1. AlInSb2 [P-4m2]: revTPSS cell volume V 128.4 Å³, number of formula units Z 1